When monoclinic AgIrCl2F4 (C2/m) is calculated with HSE06, the calculated minimum vertical gap between the valence and conduction bands is 0.42 eV.

We ran r2SCAN with HSE06 band edges on a substitutional Ho impurity at the Hf site in monoclinic hafnium dioxide and found that its zero-phonon line for electron capture in charge state 0 is 4.93 eV, its relaxation energy for electron capture in charge state 0 is 1.06 eV, its average phonon energy for electron capture in charge state 0 is 48 meV, its lower bound on the Huang–Rhys factor S for electron capture in charge state 0 is 21.9, its classical energy barrier to non-radiative electron capture by the defect in charge state 0 is 3.55 eV and its photoluminescence peak energy for radiative recombination of a conduction-band electron with the defect in charge state 0 is 3.87 eV.

We ran r²SCAN on trigonal Mg2RhZn6 (P-3m1) and found that its imaginary part of the interband dielectric function at 0.5 eV is 102, its imaginary part of the interband dielectric function at 0.75 eV is 85, its imaginary part of the interband dielectric function at 1 eV is 56, its imaginary part of the interband dielectric function at 1.25 eV is 38, its imaginary part of the interband dielectric function at 1.5 eV is 28 and its imaginary part of the interband dielectric function at 2 eV is 17.

When ScCo3C (Pm-3m) is calculated with r²SCAN, the scandium site moment is -0.28 μB, the cobalt site moment is 1.24 μB and the carbon site moment is 0.05 μB.

We ran r²SCAN on rhombohedral Gd6IrO12 (R-3) (at T = 600 K) and found that its median mean free path of heat carriers is 24 nm, its median group velocity of heat-carrying phonons is 2.7 km s⁻¹ and its κ-weighted median phonon relaxation time is 7.4 ps.

When Cu2SiSe3 (Imm2) (at 1 GPa) is calculated with GGA-PBEsol, the min. optical phonon freq. at Γ (imag. as negative) is 49.98 cm⁻¹.

When Ti2CuSi2 (C2/m) is calculated with r²SCAN, the average interband ε₂ between 800 and 2500 nm is 30.

When trigonal ZnMn3Nb2O9 (P3c1) is calculated with r2SCAN+U, the NV (300 K) is 1.9e+20 per cm³, the separation of the two highest valence bands in the VBM spin channel is 0.00 eV and the depth of the opposite-spin valence-band top below the VBM is 0.32 eV.

We ran r²SCAN on Mg3NbO5 (I4mm) and found that its volume per atom is 13 Å³ per atom.

We ran r²SCAN on klockmannite CuSe (P63/mmc) and found that its volume-normalised absorption cross-section of a small spherical particle in water over 400–700 nm is 17 μm²/μm³ and its volume-normalised absorption cross-section of a small spherical particle in water over 700–1350 nm is 18 μm²/μm³.

When K2B4O5(OH)4·H2O (P-1) is calculated with r²SCAN, the Pugh's ratio B/G is 2.36, the longitudinal sound velocity is 4.96 km s⁻¹, the shear sound velocity is 2.58 km s⁻¹, the average elastic wave velocity vm is 2.89 km s⁻¹, the Debye temperature θD is 397 K and the minimum lattice thermal conductivity is 1.2 W/mK.

When a Ti self-interstitial in orthorhombic BaTi2O5 (BT2) (Pnma) is calculated with r2SCAN with HSE06 band edges (remark: further charges may be stable), the number of unpaired electrons (q = +4) is 0.00 and the number of unpaired electrons (q = +3) is 1.